Computed values

trigonal SrSn(PO4)2 in P-3, #147
functional: r²SCAN
electronic band gap at the r2SCAN level without SOC: 4.73 eV
experiment: SrSn(PO4)2 (phase not stated): optical gap = 3.76 eV (UV absorption edge, UV-Vis absorption)

monoclinic C8H8Ag2N6O7S in Cc, #9
functional: r²SCAN
electronic band gap at the r2SCAN level without SOC: 2.08 eV